Simulation summary

Cu₂Ge₂MoTe₅ in P2/c by r2SCAN+rVV10 -> maximum local magnetic moment 1.83 μB, magnetisation μ_0M 0.00 T, abs(P(E_F)) 0.00 %, min(E_non-FM) − E_FM -4 meV per magnetic atom